Computed values

Compound, Space group, Method, Result
CsIBr₄, #15, r²SCAN+rVV10, average QTAIM atomic volume of Cs 38.4 Å3; average QTAIM atomic volume of I 31.4 Å3; average QTAIM atomic volume of Br 38.5 Å3
BaY2Rh9, R-3m, DFT (r2SCAN), average QTAIM atomic volume of Ba 21.0 Å3; average QTAIM atomic volume of Y 14.7 Å3; average QTAIM atomic volume of Rh 18.0 Å3